Crystal & Space group & Case & Method & Cleavage energy [J/m²] \\
\hline
monoclinic S$_{4}$TeZr & P2/m, No. 10 & two-dimensional (2D) nanosheet, 4 layers & r2SCAN+rVV10 & 0.30 \\